At the r2SCAN level, Zr5TaGe4 (space group P4/m) shows an enthalpy of formation of -0.84 eV per atom.
At the RPA@PBEsol level, Co2CuAl (space group P4/mmm) (remark: doubtful: it includes the strain energy of another functional's geometry) shows an enthalpy of formation of -0.11 eV per atom.
At the HSE06 level, Ni2SeO (space group Fmmm) shows an enthalpy of formation of -0.51 eV per atom.
According to r2SCAN, TiPt2Ge3 (space group Pm) has an enthalpy of formation of -0.44 eV per atom.
At the PBEsol level, Mn3IrN (space group Pm-3m) (remark: not the ground state; doubtful) shows an enthalpy of formation of -0.28 eV per atom.
At the r2SCAN level, Mo3N4 (space group Pnnm) shows an enthalpy of formation of -0.55 eV per atom.
According to r²SCAN+U, potassium iron fluoride (K2FeF6) (space group C2/m) has an enthalpy of formation of -2.66 eV per atom.
At the PET-MAD-S 1.6 (machine-learned potential) level, HfTaTi2N2 (space group Pm) shows an enthalpy of formation of -1.36 eV per atom.
According to r2SCAN, copper gallium phosphide (Cu4GaP10) (space group R3m) has an enthalpy of formation of -0.15 eV per atom.
At the r²SCAN+rVV10 level, cesium silver oxide (CsAgO) (space group I4/mmm) shows an enthalpy of formation of -0.89 eV per atom.
According to r2SCAN, Ag3HS2 (space group R-3m) has an enthalpy of formation of -0.10 eV per atom.
At the HSE06+D3 level, CsPrCdTe3 (space group Cmcm) shows an enthalpy of formation of -1.28 eV per atom.